DFT results

formula & space group & method & remark & total magnetic moment per atom [μB/atom] & lab value \\
\hline
BaTcBr$_{6}$ & C2/m, monoclinic & r2SCAN+rVV10 & - & 0.0 & - \\
Tb$_{2}$Er$_{2}$Fe$_{2}$NiCuC$_{4}$ & P$\bar{4}$m2, tetragonal & DFT-r2SCAN & 4f moments left out & 0.0 & - \\
Rh2IrPt6 & P-1 & DFT-r2SCAN & - & 0.5 & - \\
Co$_{2}$Se$_{3}$ & R$\bar{3}$, rhombohedral & DFT-HSE06 & - & 0.3 & - \\
NbNi8RhAl2 & P4/mmm & DFT-r2SCAN & - & 0.1 & - \\
Y$_{2}$Ti$_{2}$Si$_{3}$ & P2$_{1}$/c, monoclinic & DFT-r2SCAN & - & 0.0 & - \\
DyCuPb & F$\bar{4}$3m, cubic & DFT-r2SCAN & - & 1.6 & - \\
Zn2O(CO3) & Cmcm & r2SCAN+rVV10 & - & 0.0 & - \\
Cu3SiO5 & Pc & DFT-r2SCAN & - & 0.0 & - \\
L12 CrPt$_{3}$ & Pm$\bar{3}$m, cubic & revPBE & - & 0.7 & saturation moment per atom = 0.545 μB (Cu3Au type, 0 K, ordered state) \\
A15 Nb$_{3}$Sn & Pm$\bar{3}$n, cubic & DFT-r2SCAN & - & 0.1 & - \\
SrMn(CO$_{3}$)$_{2}$ & P2$_{1}$, monoclinic & r2SCAN+U & - & 0.0 & - \\